Computed values

DFT (r2SCAN) run on Li3AgO2 (No. 72) finished: unit cell volume = 250.3 Å³, number of formula units Z = 4
PET-OMat-S (machine-learned potential) run on NbCu (No. 194) finished: unit cell volume = 66.75 Å³, number of atoms in the cell = 4
PET-OMat-S+D3(BJ) (machine-learned potential) run on CaMgGe (No. 62) finished: unit cell volume (12 atoms) = 268.5 Å³, volume per atom = 22.38 Å³
SevenNet-l3i5+D3(BJ) (machine-learned potential) run on In4AlAs3Sb2 (No. 8) finished: cell volume V (20 atoms) = 594.2 Å³
PET-OMat-S (machine-learned potential) run on MoTaCN (No. 156) finished: cell volume = 42.10 Å³, number of formula units Z = 1
WC run on B2 MgSc (No. 221) finished: volume of the conventional unit cell = 45.59 Å³, number of formula units Z = 1
DFT (r2SCAN) run on Na2HgF4 (No. 227) finished: unit-cell volume = 837.2 Å³, number of formula units Z = 8
DFT (r2SCAN) run on Ta3Sb2S6 (No. 193) finished: cell volume = 485.5 Å³, number of atoms in the cell = 22